{"compound": "Sr4TiRuO8", "space_group": "Cmmm", "method": "DFT-r2SCAN", "shortest Ti–O bond length [angstrom]": 1.94, "shortest Ru–O bond length [angstrom]": 1.97, "shortest Sr–O bond length [angstrom]": 2.46}
{"compound": "Mg3IrO6 (01-12)", "space_group": "R-3", "method": "DFT-r2SCAN", "VBM depth below vacuum [eV]": 5.52}
{"compound": "Fe4Al3", "space_group": "I4/mmm", "method": "MS-PBEl", "DOS within ~0.2 eV of E_F [states/eV per atom]": 0.417, "degree of spin polarisation around E_F [%]": 8.84, "largest local magnetic moment (spin contribution) [μ_B]": 2.483}
{"compound": "P-3m1 CaZn2P2(0001) on P63/mmc MoTe2(0001)", "method": "r2SCAN+rVV10 with HSE06 band edges", "barrier height for holes going from CaZn2P2 to MoTe2 [eV]": 0.53, "barrier height for electrons going from MoTe2 to CaZn2P2 [eV]": 0.82}